First-principles data

Compound, Space group, Functional, Remark, Formation energy [eV per atom], observed
MgPt2In, Pmm2, r2SCAN, -, -0.71, -
Ni9AuSb2, P4/mmm, r2SCAN, -, -0.04, -
Sn2CaS3, "I4/mmm, tetragonal", r2SCAN, -, -1.07, -
ZrAl2Ga, P4/mmm, r2SCAN, -, -0.50, -
PCl7, "P-421m, tetragonal", r2SCAN+rVV10, -, -0.67, -
V2ZnCuO6, "C2, monoclinic", r2SCAN+U, -, -1.98, -
Ti18Sc17N36, "C2/m, monoclinic", r2SCAN, -, -2.04, -
NiCo2Rh, "Pmm2, orthorhombic", PBEsol, -, 0.04, -
PdBaNaH3, "P63/mmc, hexagonal", r2SCAN, -, -0.51, -
Ga4NiCo2Y, "R-3m, rhombohedral", WC, doubtful: it includes the strain energy of another functional's geometry, -0.43, -
orthorhombic silicon disulfide, -, MS2, -, -0.73, formation enthalpy -250.6 kJ/mol (298 K)
VTa2Si2Ge, "Cmmm, orthorhombic", r2SCAN, -, -0.17, -